r²SCAN gives Hf2CN (#123) (remark: doubtful: it includes the strain energy of another functional's geometry) an energy of mixing from HfC and HfN in the Fm-3m structure of -75.97 meV/atom.